With HSE06, we obtain for the aluminum-nitrogen pair (Al_Sc–N_O) in cubic scandium oxide (Ia-3, no. 206) a M_tot (q = +4) of 1 μ_B, a M_tot (q = +2) of 1 μ_B, a M_tot (q = 0) of 1 μ_B and a M_tot (q = -1) of 0 μ_B.
With r2SCAN, we obtain for SrPt2In7 intermetallic (I4/mmm, no. 139) a partial DOS of Sr 4d states at EF per eV and Sr atom of 0.64, a partial DOS of Pt 5d states at EF per eV and Pt atom of 0.23, a partial DOS of In 5s states at EF per eV and In atom of 0.065 and a partial DOS of In 5p states at EF per eV and In atom of 0.43.